Calculated properties

compound & symmetry & functional & result \\
\hline
NbV$_{7}$Ru$_{4}$ & Cm, monoclinic & MACE-MPA-0 (machine-learned potential) & unit cell volume 334.3 Å³; number of atoms in the cell 24 \\
BaSrPb & F-43m & DFT (LDA) & unit cell volume (12 atoms) 527.3 Å³ \\
tetragonal Rb$_{2}$KInF$_{6}$ & - & DFT (r2SCAN) & unit cell volume (20 atoms) 373.6 Å³ \\
ordered Sn$_{0.2}$Ge$_{0.8}$Se & Immm, orthorhombic & SOGGA11 & unit cell volume 434.7 Å³; number of atoms in the cell 20 \\
Sm$_{3}$Mg$_{7}$Ga$_{4}$ & C2/m, monoclinic & DFT (r2SCAN) & unit cell volume (Z = 2) 630.0 Å³ \\
Na$_{2}$TeO$_{3}$ & P321, trigonal & DFT-PBEsol & unit cell volume (12 atoms) 184.6 Å³ \\
Ba$_{2}$YO$_{3}$F & P4/nmm, tetragonal & DFT (r2SCAN) & unit cell volume (Z = 2) 260.5 Å³ \\
TaSi & Immm, orthorhombic & optB88-vdW & unit cell volume (Z = 4) 133.1 Å³ \\
LiIn$_{2}$ & F-43m, cubic & DFT (r2SCAN) & unit cell volume (Z = 4) 300.5 Å³ \\
Sr$_{2}$Cu$_{9}$Ga$_{8}$ & R-3m, rhombohedral & DFT (r2SCAN) & unit cell volume (hexagonal axes) 877.8 Å³; number of formula units Z 3; volume per atom 15.40 Å³ \\
WMnB2 & I41md & DFT (r2SCAN) & unit cell volume 151.8 Å³; number of formula units Z 4 \\
Ba3GeO5 & I4/mcm & rigid-ion Morse (force field) & unit cell volume 635.0 Å³; number of atoms in the cell 36 \\